* ScIn₃S₆ (R3): DFT (r2SCAN) energy spacing of the two uppermost valence bands 0.02 eV
* brannerite-type MnV2O6 (C2/m), at 300 K: r²SCAN+U lattice thermal conductivity 4.1 W/(m K), lattice thermal conductivity κ_pure of isotopically pure material 4.1 W/(m K), lattice thermal conductivity including grain-boundary scattering (100 nm grains) 3.6 W/(m K), thermal diffusivity α (lattice only) 1.5 mm²/s, C_V/V 2.70 MJ/(m³ K), heat-capacity-weighted phonon–phonon linewidth in per cent of frequency 3.4
* a-Al₂O₃ covered by HfTi: r²SCAN with HSE06 band edges (remark: a learned potential made the glass; doubtful) p-SBH 4.579 eV
* a-C₀.₆H₀.₄ (density 2.391 g/cm³): r²SCAN+rVV10 (remark: a learned potential made the glass) tensile modulus 343.986 GPa, mean coordination 3.667, mean bond length ⟨d⟩ 1.496 Å, formation energy relative to the pure elements 0.240 eV/atom, pressure (−Tr(σ)/3) 23.081 GPa
* ScAsS₃ (Cmc2₁): rev-vdW-DF2 total magnetic moment per atom 0.00 μ_B/atom
* C₇H₆ClN₃ (P2₁/c): r²SCAN+rVV10 hull distance 340 meV per atom, cohesion energy 4.90 eV/atom, crystal density 1.60 g/cm³
* Sc₂CuN (R3̄m): DFT (r2SCAN) crystal density 4.70 g/cm³, decomposition energy (negative if stable) 223 meV per atom, cohesion energy 5.19 eV/atom, DOS at the Fermi level 0.61 per eV per atom
* Ce2TeH4 (R-3m): MACE-MPA-0 (machine-learned potential) (remark: without LO-TO splitting) top zone-centre optical mode 1053 cm^-1
* Co₃₉B₂₃Fe₂₁Zr₁₇ metallic glass: DFT (r2SCAN) (remark: a learned potential made the glass) harmonic specific heat at 500 K 0.445 J/g·K, harmonic specific heat at 600 K 0.453 J/g·K
* Y2CoCu3Ga4 (P-4m2): r²SCAN + SOC μ_orb of Co (spins ∥ c) 0.068 Bohr magnetons, orbital moment of Co for a-axis magnetisation 0.071 Bohr magnetons
* RbGaZrCl₆ (P3̄1c): r²SCAN+rVV10 shifted to the HSE06 gap E_onset (direct absorption, α = 1/μm) 3.66 eV, calculated absorption onset relative to the band gap 0.03 eV, E_onset (direct absorption, α = 10/μm) 3.66 eV, direct absorption coefficient at 589 nm 0.00 per μm, ideal solar cell efficiency η (thickness L = 0.5 μm, direct absorption) 0.7 %
* InGaI₂ (R3̄m): r²SCAN+rVV10 shifted to the HSE06 gap calculated absorption onset relative to the band gap 0.14 eV, E_onset (direct absorption, α = 10/μm) 2.62 eV, direct absorption coefficient at 589 nm 3.2 per μm, ideal solar cell efficiency η (thickness L = 0.5 μm, direct absorption) 25.2 %
* Ho(TeO3)Cl (Pnma): r²SCAN+rVV10 crystal density 5.54 g/cm³, decomposition energy (negative if stable) -8 meV per atom
* cubic In₂Ge₂O₇, antimony at the germanium position (SbGe), under the most favorable growth conditions for the defect: r²SCAN with HSE06 band edges (remark: further charges may be stable) defect formation energy ΔH_D,q (q = +1, E_F = E_V) -2.60 eV, defect formation energy ΔH_D,q (q = 0, E_F = E_V) 0.48 eV
* Ni₆ZnIn (P4/mmm): DFT (r2SCAN) abs(C_Q) for In 47.3 MHz, frequency of the uppermost In NQR line 7.88 MHz
* AgZn₂AlO₄ (I4̄2m): DFT (r2SCAN) (remark: signs depend on the cell's orientation) piezoelectric strain constant d14 -13.9 pC/N, piezoelectric strain constant d36 -10.9 pC/N